Computed values

[r2SCAN+rVV10] TaRb2OF5 (I4): density = 4.64 g/cc, energy relative to competing phases = 51 meV per atom, crystal binding energy relative to isolated atoms = 5.24 eV per atom
[r2SCAN+U+rVV10] VLiO2F (Cc): density = 3.79 g/cc, energy relative to competing phases = 99 meV per atom